Computed values

With DFT-r2SCAN, we obtain for NiRh4ZnGa2 in P4/mmm a net moment of 2.22 μB/formula unit.

With DFT-r2SCAN, we obtain for NbMoFeCoSi2 in Pmn21 a magnetic moment of 0.00 μB per formula unit.

Calculations on Li8CrO6 in P63cm with r²SCANh (remark: the magnetic order is undecided) yield a magnetic moment per formula unit of 0.00 μB.

Calculations on CoCu in P-6m2 with DFT-PBE yield a total spin moment of 1.52 μB/formula unit.

With r²SCANh, we obtain for Rb3Lu5Ta2O14 in Cmcm a magnetic moment of 0.00 μB/formula unit.

Calculations on MnFeSi2 in P21 with DFT-r2SCAN yield a total magnetic moment per formula unit of 3.14 μB.

With r²SCAN+rVV10, we obtain for HBO2 (metaboric acid) in P21 a net moment of 0.00 μB/formula unit.

Calculations on RhCuZn2 in Fm-3m with DFT-r2SCAN yield a magnetic moment of 0.00 μB per formula unit.